KAlAs2O7 [P-1, triclinic], p-type transport
functional: r2SCAN+SOC
remark: The holes are so heavy that they may hop rather than move in bands, which the calculation assumes
absolute Seebeck coefficient S(T = 300 K) at doping level N = 1e+18 cm⁻³: 714 μV K⁻¹
absolute Seebeck coefficient S(T = 300 K) at doping level N = 1e+19 cm⁻³: 515 μV K⁻¹
absolute Seebeck coefficient S(T = 300 K) at doping level N = 1e+20 cm⁻³: 318 μV K⁻¹
absolute Seebeck coefficient S(T = 300 K) at doping level N = 1e+21 cm⁻³: 128 μV K⁻¹

MnAu5 [Cmmm]
functional: DFT-r2SCAN
elastic stiffness constant C44: 35.9 GPa
elastic stiffness constant C55: 32.2 GPa
elastic stiffness constant C66: 25.1 GPa

La4Ni3RuSi4 [P-4m2, tetragonal]
functional: DFT-r2SCAN
nearest-neighbour bond length d(Ni–Si): 2.36 angstrom
nearest-neighbour bond length d(Ru–Si): 2.40 angstrom
nearest-neighbour bond length d(La–Ni): 3.01 angstrom

MnIO2 [R-3m, rhombohedral]
functional: r2SCAN+U
spectral width of the hyperbolic regime: 0.64 eV
avg. Im ε_inter for λ from 800 to 2500 nm: 15

Pd5Bi6 [Immm, orthorhombic]
functional: DFT-r2SCAN
N(E_F): 0.42 per eV per atom

Ba2LaPaS6 [P21/c]
functional: r2SCAN+rVV10
energy above the ground-state hull: 0.0 meV atom⁻¹
cohesive energy: 5.71 eV per atom
calculated density: 4.79 g/cm^3
SOC-corrected formation energy: -2.315 eV per atom

film of cubic silver (111) on orthorhombic silver selenate (001)
functional: r2SCAN+rVV10
remark: this method failed a lab check: work of separation
work of separation W_sep: 1.18 J m⁻²

Ba3Pd2 [R-3c, rhombohedral]
functional: DFT-r2SCAN
barium electric field gradient (V_zz): 6.30 ×10²¹ V/m²
η_Q(Ba): 0.84
magnitude of the Ba quadrupole coupling constant: 36.0 MHz
highest NQR transition frequency for Ba: 20.0 MHz
palladium electric field gradient (V_zz): -2.00 ×10²¹ V/m²
η_Q(Pd): 0.00

NiPdPtAl [Pmmm, orthorhombic]
functional: DFT-r2SCAN
Ni 3d contribution to N(E_F) in states per eV per Ni atom: 1.00
Pd 4d contribution to N(E_F) in states per eV per Pd atom: 0.35
Pt 5d contribution to N(E_F) in states per eV per Pt atom: 0.40
Al 3p contribution to N(E_F) in states per eV per Al atom: 0.11

Ta3WIr4 [Pmmm, orthorhombic]
functional: TM
average DOS within approximately ±0.4 eV of the Fermi level: 0.634 states/eV per atom

Pd2Sc2O7 [Fd-3m, cubic]
functional: DFT-r2SCAN
average electron effective mass: 1.00 m_0

TlAlF4 [P4/mbm, tetragonal]
functional: r2SCAN+rVV10
E_form: -3.29 eV per atom

ordered ZrSe1.5Te0.5 [Cc, monoclinic], nanosheet, 1 layer
functional: HSE06+D3
cleavage energy: 0.21 J m⁻²

Bi2ScGaO6 [P21/c, monoclinic]
functional: DFT-r2SCAN
energy above the ground-state hull: 57 meV atom⁻¹
cohesive energy: 4.93 eV per atom
calculated density: 8.46 g/cm^3
SOC-corrected formation energy: -1.981 eV per atom

K3Na2GaBr6 [C2/m, monoclinic]
functional: r2SCAN+rVV10
E_form: -1.65 eV per atom

Mo3Rh5 [Cmmm, orthorhombic]
functional: DFT-r2SCAN
worst-axis ρ_0λ: 10.1 ×10⁻¹⁶ Ω m²